r2SCAN+rVV10 run on BiAl2AsO6 (R3) finished: magnetic moment per atom = 0.00 μB/atom
r2SCAN+rVV10 run on B3Se4S (P21/c) finished: magnetic moment per atom = 0.00 μB/atom